Simulation summary

Q: What does r2SCAN meta-GGA give for the Sc-Pd-Al compound Sc<sub>2</sub>PdAl<sub>3</sub> (No. 194)?
A: The mean combined spin moment of each Sc atom and the polarization it induces is 0.52 μB.

Task: estimate the r2SCAN+rVV10 result for Rb<sub>2</sub>Al<sub>2</sub>Si<sub>3</sub>S<sub>10</sub> (No. 43).
Answer: electric field gradient V<sub>zz</sub> at Rb 1.64 ×10²¹ V/m², EFG asymmetry parameter η at the Rb site 0.19, Rb NQCC (absolute value) 5.31 MHz, highest zero-field quadrupole resonance frequency of the Rb nuclei 2.67 MHz, electric field gradient V<sub>zz</sub> at Al 1.08 ×10²¹ V/m² and EFG asymmetry parameter η at the Al site 0.36

Task: estimate the rVV10 result for XeF<sub>2</sub> (No. 139) (at 2 GPa).
Answer: lowest Γ-point phonon frequency excluding acoustic modes (imaginary reported as negative) 153.5 cm^-1

Q: What does HISS give for the lanthanum gold germanide La<sub>2</sub>AuGe (No. 38) (with the lattice vectors of La<sub>2</sub>RhGe)?
A: The average DOS within approximately ±0.2 eV of the Fermi level is 0.537 states/eV per atom and the ⟨v<sub>F</sub>⟩ is 4.247 10⁵ m/s.

Q: What does r2SCAN meta-GGA give for the La-Zn-Sn compound La<sub>2</sub>Zn<sub>5</sub>Sn (No. 63)?
A: The La 5d PDOS at E<sub>F</sub> (states/eV/La atom) is 0.91, the La 4f PDOS at E<sub>F</sub> (states/eV/La atom) is 0.094, the Zn 3d PDOS at E<sub>F</sub> (states/eV/Zn atom) is 0.008, the Sn 5s PDOS at E<sub>F</sub> (states/eV/Sn atom) is 0.009 and the Sn 5p PDOS at E<sub>F</sub> (states/eV/Sn atom) is 0.24.

Q: What does r2SCAN shifted to the HSE06 gap give for Ac<sub>2</sub>O<sub>2</sub>(CN<sub>2</sub>) (No. 164)?
A: The direct absorption edge (α = 1 μm⁻¹) is 5.38 eV, the computed offset of the absorption onset above the band gap is 0.79 eV, the direct absorption edge (α = 10 μm⁻¹) is 5.68 eV, the direct absorption coefficient at 589 nm is 0.00 per μm and the ideal solar cell efficiency for a 0.5 μm thick absorber with direct absorption only is 0.0 %.

Task: estimate the r2SCAN meta-GGA result for the Sm-Zn compound SmZn<sub>2</sub> (No. 74).
Answer: electrical resistivity along the a axis at 300 K 50 μΩ cm, resistivity ρ<sub>b</sub> at T = 300 K 76 μΩ cm and c-axis resistivity at 300 K 51 μΩ cm

Q: What does r2SCAN+rVV10 give for the potassium thallium technetium bromide KTl<sub>2</sub>TcBr<sub>8</sub> (No. 10)?
A: The computed E<sub>gap</sub> is 0.00 eV.

Task: estimate the r2SCAN+rVV10 result for the rubidium mercury tin bromide Rb<sub>2</sub>Hg<sub>2</sub>SnBr<sub>8</sub> (No. 12).
Answer: computed E<sub>gap</sub> 1.63 eV

Task: estimate the r2SCAN meta-GGA result for the platinum telluride Pt<sub>8</sub>Te (No. 139).
Answer: electric field gradient V<sub>zz</sub> at Te -1.82 ×10²¹ V/m² and EFG asymmetry parameter η at the Te site 0.00

Q: What does r2SCAN meta-GGA give for La<sub>3</sub>SiN<sub>4</sub>F (No. 62) (T/K = 600)?
A: The cubic anharmonicity of the forces at classical thermal amplitudes as a percentage of the harmonic term is 20, the four-phonon percentage of the total scattering rate of heat-carrying phonons is 12 and the percentage of lattice thermal conductivity from wave-like tunnelling is 36.

Q: What does r2SCAN meta-GGA give for the nickel rhodium selenide NiRh<sub>2</sub>Se<sub>4</sub> (No. 12)?
A: The interband ε<sub>2</sub> at 3 eV is 12 and the interband ε<sub>2</sub> at 5 eV is 6.7.